When monoclinic Tl2Ni2US4 (space group C2/m) is calculated with r²SCAN, the computed E_CBM − E_VBM in the gapped spin channel is 1.03 eV.
We ran r²SCAN on rhombohedral Li4MnPu3Se8 (space group R-3m) and found that its computed E_CBM − E_VBM in the gapped spin channel is 2.68 eV.